First-principles data

Gd2Zr2O7 (space group P21/c) | r²SCAN | valence-band hole effective mass at an angle of 7° to the reciprocal axis a* 4.9 m_0 | effective mass of holes in the b direction 20 m_0 | effective mass of holes at 7° to the c-axis 30 m_0
AgAu2F12 (space group P-1) | r²SCAN+rVV10 | valence-band hole effective mass at an angle of 12° to the reciprocal axis a* 8.3 m_0 | m* of holes at 15° from the normal to (001) 15 m_0
ZrMn3Rh4 (space group Im-3m) | r²SCAN | unscreened Drude ħω_p 4.30 eV | solar absorptance at zero transmittance 44 % | VLT (10 nm film) 23 % | ⟨ε2^inter⟩ (800–2500 nm) 30
Ba2OTe (space group P4/nmm), H interstitial defect (H_i) | r²SCAN+rVV10 with HSE06 band edges | (-/+) defect level above the top of the valence band 2.05 eV
Ag2Ga2SeS3 (space group C2), positive charge carriers (holes) | HSE06+SOC | thermopower at 900 K for a doping level of 1e+18 cm⁻³ 743 μV K⁻¹ | thermopower at 900 K for a doping level of 1e+19 cm⁻³ 545 μV K⁻¹ | thermopower at 900 K for a doping level of 1e+20 cm⁻³ 351 μV K⁻¹ | thermopower at 900 K for a doping level of 1e+21 cm⁻³ 173 μV K⁻¹
CsCd4P3 (space group P4/mmm), for T = 300 K | r²SCAN+rVV10 | lattice thermal conductivity (κl) along [100] 1.8 W/mK | b-axis lattice thermal conductivity 1.8 W/mK | lattice part of the thermal conductivity along c 0.64 W/mK
HfPdAg (space group Cmcm) | r²SCAN | NN Hf–Pd separation 2.75 Å | shortest Ag–Ag bond length 2.77 Å
MgPb4Se5 (space group C2/m) | HSE06 | mean atomic volume 28 A^3/atom